r2SCAN gives a randomly substituted solid solution of Ta$_2$B$_{0.25}$Co$_{0.75}$ [I4/mcm, No. 140] a formation enthalpy of -0.24 eV atom⁻¹.